Na2ScNpS4 in P2/m by DFT-r2SCAN => E_above_hull 25 meV per atom, cohesive energy (E$_{coh}$) 4.74 eV/atom, volumetric mass density 4.28 g/cm^3, ΔH$_{f}$ (incl. SOC) -1.908 eV/atom
C14H14CdN4S2 in P21/c by r2SCAN+rVV10 => E_above_hull 196 meV per atom, cohesive energy (E$_{coh}$) 4.83 eV/atom, volumetric mass density 1.73 g/cm^3
Fe$_{2}$KSe$_{3}$ in Cmcm by DFT-r2SCAN => E_above_hull 0.0 meV per atom, cohesive energy (E$_{coh}$) 3.74 eV/atom, volumetric mass density 4.12 g/cm^3
Cd$_{2}$CuO$_{8}$V$_{2}$ in P$\bar{1}$ by DFT-r2SCAN => E_above_hull 18 meV per atom, cohesive energy (E$_{coh}$) 4.87 eV/atom, volumetric mass density 5.07 g/cm^3
GaIrMnTa in F$\bar{4}$3m by DFT-r2SCAN => E_above_hull 75 meV per atom, cohesive energy (E$_{coh}$) 5.70 eV/atom, volumetric mass density 14.67 g/cm^3, ΔH$_{f}$ (incl. SOC) -0.417 eV/atom
CaMnO$_{8}$P$_{2}$Sr in P$\bar{1}$ by r2SCAN+U => E_above_hull 16 meV per atom, volumetric mass density 3.69 g/cm^3
C$_{24}$H$_{30}$F$_{8}$N$_{2}$O$_{6}$ in P$\bar{1}$ by r2SCAN+rVV10 => E_above_hull 324 meV per atom, cohesive energy (E$_{coh}$) 4.57 eV/atom, volumetric mass density 1.55 g/cm^3
La$_{2}$O$_{6}$W in P2$_{1}$/c by DFT-r2SCAN => E_above_hull 61 meV per atom, cohesive energy (E$_{coh}$) 6.87 eV/atom, volumetric mass density 6.74 g/cm^3, ΔH$_{f}$ (incl. SOC) -3.207 eV/atom; vs lab value: La2O6W (phase not stated): formation enthalpy -2807 kJ/mol
Ac$_{3}$N$_{8}$P$_{2}$Pa in P$\bar{3}$m1 by DFT-r2SCAN => E_above_hull 0.0 meV per atom, cohesive energy (E$_{coh}$) 5.91 eV/atom, volumetric mass density 8.61 g/cm^3, ΔH$_{f}$ (incl. SOC) -1.483 eV/atom
K2Bi2SeS3 in P1 by r2SCAN+rVV10 => E_above_hull 57 meV per atom, cohesive energy (E$_{coh}$) 3.25 eV/atom, volumetric mass density 4.67 g/cm^3, ΔH$_{f}$ (incl. SOC) -0.822 eV/atom
Ba$_{3}$HfO$_{15}$Ta$_{4}$ in Pc by DFT-r2SCAN => E_above_hull 5 meV per atom, cohesive energy (E$_{coh}$) 7.14 eV/atom, volumetric mass density 7.98 g/cm^3, ΔH$_{f}$ (incl. SOC) -3.356 eV/atom
α-BrNTi in Pmmn by r2SCAN+rVV10 => E_above_hull 0.0 meV per atom, cohesive energy (E$_{coh}$) 5.37 eV/atom, volumetric mass density 4.30 g/cm^3
Ta3TeBr7 in Cm by r2SCAN+rVV10 => E_above_hull 0.0 meV per atom, cohesive energy (E$_{coh}$) 4.41 eV/atom, volumetric mass density 6.83 g/cm^3, ΔH$_{f}$ (incl. SOC) -0.964 eV/atom
Na2CeSbTe4 in P2/m by r2SCAN+rVV10 => E_above_hull 14 meV per atom, cohesive energy (E$_{coh}$) 3.46 eV/atom, volumetric mass density 5.25 g/cm^3
Br$_{3}$EuK in Cmcm by r2SCAN+rVV10 => E_above_hull 25 meV per atom, cohesive energy (E$_{coh}$) 3.74 eV/atom, volumetric mass density 4.24 g/cm^3
BaCoIrO$_{6}$ in P312 by r2SCAN+U => E_above_hull 40 meV per atom, volumetric mass density 6.36 g/cm^3